Computed values

Q: What does r2SCAN+U+rVV10 give for AuCrF7 [P-1]?
A: The calculated direct band gap is 0.26 eV.

Task: estimate the HSE06 result for BaGa4Te7 [Pmn21].
Answer: calculated direct band gap 1.64 eV, calculated band-gap energy (incl. SOC) 1.40 eV and calculated minimum direct band gap with spin-orbit coupling 1.42 eV

Task: estimate the HSE06 result for GaSbCl6 [P21/c].
Answer: calculated direct band gap 4.77 eV, calculated band-gap energy (incl. SOC) 4.66 eV and calculated minimum direct band gap with spin-orbit coupling 4.66 eV

Task: estimate the HSE06 result for ordered CdSiAs0.5P1.5 [C2].
Answer: calculated direct band gap 1.91 eV and calculated band-gap energy (incl. SOC) 1.90 eV

Task: estimate the HSE06 result for RbGdF4 [P4/mmm].
Answer: calculated direct band gap 8.48 eV

Q: What does r2SCAN+rVV10 give for PrHoH2Br4 [P-6m2] (remark: 4f levels left out)?
A: The calculated direct band gap is 3.86 eV.

Task: estimate the HSE06 result for Rb2SrPaS4 [P2/m].
Answer: calculated direct band gap 2.10 eV

Q: What does GW (G0W0@r2SCAN) give for antiferroelectric PbZrO3?
A: The calculated direct band gap is 4.20 eV, the Z(VBM) is 0.77, the spectral weight of the quasiparticle peak at the CBM is 0.83, the calculated band-gap energy (incl. SOC) is 3.91 eV and the calculated minimum direct band gap with spin-orbit coupling is 3.91 eV.

Q: What does r2SCAN give for K(F2)2(HF2) [C2/m]?
A: The calculated direct band gap is 3.20 eV.

Q: What does HSE06 give for Sm2MnRhO6 [P-1] (remark: 4f levels left out)?
A: The calculated direct band gap is 2.12 eV.

Task: estimate the HSE06 result for SnNSe [P21/c].
Answer: calculated direct band gap 1.49 eV, calculated band-gap energy (incl. SOC) 1.40 eV and calculated minimum direct band gap with spin-orbit coupling 1.43 eV

Task: estimate the HSE06 result for Cs2Ga6Ge3S14 [P-3m1].
Answer: calculated direct band gap 2.96 eV and calculated band-gap energy (incl. SOC) 2.37 eV